Computed values

Gd$_{2}$GeO$_{5}$ (P2$_{1}$/c), (001) surface plane, top layer O (out of GdO), then Gd, Ge, half a layer of O, O, O, Gd (out of GdO), GdO, O, O, Gd, Ge, 4 O, Ge, Gd, O, O, GdO and GdO, from the bulk band edges; r2SCAN; surface EA 3.1 eV
Mg$_{2}$BN$_{2}$Br, slab cut parallel to the (010) plane, about 10 Å thick, with Al for the outermost B; HSE06; EA 2.8 eV
ZrCuSiAs-type ZnLaAsO, (102) surface plane, top layer ZnO, then As, from the bulk band edges; HSE06; surface EA 2.8 eV
ZnLaPO (P4/nmm), (102) surface plane, top layer ZnO, then P, from the bulk band edges; HSE06; surface EA 2.8 eV
AgF (P6$_{3}$/mmc), (10$\bar{1}$0) surface plane, top layer Ag, then 2 F, from the bulk band edges; HSE06; surface EA 5.5 eV
MoSrO$_{4}$ (P2$_{1}$/c), (001) surface plane, 10.5 Å film; HSE06; surface EA 2.7 eV
VCrAsO$_{6}$ (P4$_{2}$nm), (100) surface plane, top layer 3 O, then CrVAs, from the bulk band edges; r2SCAN+U; surface EA 6.0 eV
MoVAlO$_{7}$ (Pnma), (010) surface plane, top layer 2 O, then AlVMoO$_{3}$, from the bulk band edges; r2SCAN; surface EA 6.2 eV
GaInZnSe$_{4}$ (I$\bar{4}$), (110) surface plane, top layer half a layer of InSe$_{2}$, then Se, from the bulk band edges; r2SCAN+rVV10; surface EA 4.6 eV
InLaTeO$_{6}$ (P$\bar{3}$1c), (10$\bar{1}$2) surface plane, top layer O, then 2 O, from the bulk band edges; r2SCAN; surface EA 3.6 eV
BiCuSrS$_{3}$ (P2$_{1}$/m), (010) surface plane, 5.9 Å film; HSE06; surface EA 3.4 eV
V$_{3}$UO$_{10}$ (P$\bar{1}$), (001) surface plane, top layer O, then O, from the bulk band edges; HSE06; surface EA 6.5 eV